Calculated properties

r²SCAN run on rhombohedral HgInAsSe (No. 160), +2.25% shear strain between [1-100] and [11-20] finished: reflectance at 589 nm = 37.41 %, refractive index at 589 nm = 3.725, extinction coefficient at 589 nm = 1.218, refractive index at 193 nm = 1.850, extinction coefficient at 193 nm = 1.875
r²SCAN run on tetragonal Th2CrSnN2As2 (No. 115) finished: reflectance at 589 nm = 38.60 %, refractive index at 589 nm = 4.018, extinction coefficient at 589 nm = 0.998, refractive index at 193 nm = 1.383, extinction coefficient at 193 nm = 2.232
r²SCAN run on RuAgCo (Pmm2) finished: reflectance at 589 nm = 67.24 %, refractive index at 589 nm = 3.372, refractive index at 193 nm = 1.049
r²SCAN+D3(BJ) run on Pt3TeSSe4 (P3m1) finished: reflectance at 589 nm = 49.42 %, refractive index at 589 nm = 3.768, extinction coefficient at 589 nm = 2.658, refractive index at 193 nm = 1.901, extinction coefficient at 193 nm = 1.713
PBEsol run on rhombohedral In6PAs5 (No. 146) finished: reflectance at 589 nm = 38.46 %, refractive index at 589 nm = 4.117, extinction coefficient at 589 nm = 0.760, refractive index at 193 nm = 1.017, extinction coefficient at 193 nm = 2.327
PBEsol run on CaAgSb (Pnma) finished: reflectance at 589 nm = 48.28 %, refractive index at 589 nm = 4.548, extinction coefficient at 589 nm = 2.095, refractive index at 193 nm = 1.284, extinction coefficient at 193 nm = 1.839
r²SCAN run on orthorhombic TaAu2Pd (No. 59), on the lattice of TaPt2Pd finished: reflectance at 589 nm = 46.76 %, refractive index at 589 nm = 3.616, extinction coefficient at 589 nm = 2.420, refractive index at 193 nm = 1.585, extinction coefficient at 193 nm = 2.246